Calculated properties

When CsLi3S2 in C2/m (gap: G0W0) is calculated with the Bethe-Salpeter equation (on r2SCAN's bands), the height of the lowest singlet exciton above the lowest triplet is 93.0 meV.